[vdW-DF3-opt1] Pb4Sn3Se2Te5 (Cm), In substituting for Pb (site 4 of 4), 1 in 12: theoretical electronic gap between occupied and empty levels = 0.000 eV
[HSE06] cubic palladium diselenide, lead dopant on a palladium site (Pb_Pd), 6.25% Pb-doped: theoretical electronic gap between occupied and empty levels = 0.000 eV